Computed values

- willemite-II Si3N4: non-SCC DFTB (tight binding) energy per atom referenced to the P63/m structure 18.68 meV/atom